DFT results

With r²SCAN with independent particles and HSE06's gap, we obtain for Ta3Ca2Sr2KS12 (I-42d, tetragonal) an electronic permittivity by independent particles of 4.68, a Abbe number of 11.4, a spread of the onset of absorption between polarisations of 0.10 eV and an absorption coefficient at 589 nm of 0.00 per μm. With r²SCAN+rVV10 with independent particles and HSE06's gap, we obtain for Au2Cs2BrCl5 (I4mm, tetragonal) an electronic permittivity by independent particles of 8.11, a spread of the onset of absorption between polarisations of 0.76 eV and an absorption coefficient at 589 nm of 48.76 per μm. With r²SCAN+rVV10 with independent particles and HSE06's gap, we obtain for GaScOBr2 (Cmcm, orthorhombic) an electronic permittivity by independent particles of 4.75, a Abbe number of 15.3, a spread of the onset of absorption between polarisations of 0.20 eV, a limiting solar efficiency of a film 500 nm thick of 0.5 % and an absorption coefficient at 589 nm of 0.00 per μm. With r²SCAN+rVV10 with independent particles and r²SCAN+rVV10's gap, we obtain for hexagonal K3Sb an electronic permittivity by independent particles of 6.71 and a spread of the onset of absorption between polarisations of 0.10 eV. Calculations on SbI2F (Imm2, orthorhombic) with an independent-particle absorption spectrum (r²SCAN, shifted to HSE06's gap) yield an electronic permittivity by independent particles of 6.43, a Abbe number of 4.7 and a calculated height of the onset of absorption above the band gap of 0.16 eV. With r²SCAN+rVV10 with independent particles and r²SCAN+rVV10's gap, we obtain for PtRb2As2 (Cmcm, orthorhombic) an electronic permittivity by independent particles of 9.42 and a spread of the onset of absorption between polarisations of 0.14 eV. With an independent-particle absorption spectrum (r²SCAN, shifted to HSE06's gap), we obtain for AlMg4NaP4 (C2/m, monoclinic) an electronic permittivity by independent particles of 7.36, a long-wave birefringence by independent particles of 0.049, a long-wave refractive index by independent particles of 2.71, a spread of the onset of absorption between polarisations of 0.07 eV and a calculated height of the onset of absorption above the band gap of 1.02 eV. With r²SCAN+rVV10 with independent particles and HSE06's gap, we obtain for KBr2Cl (P4/mmm, tetragonal) an electronic permittivity by independent particles of 3.50, a spread of the onset of absorption between polarisations of 3.13 eV, a limiting solar efficiency of a film 500 nm thick of 1.2 % and an absorption coefficient at 589 nm of 0.00 per μm.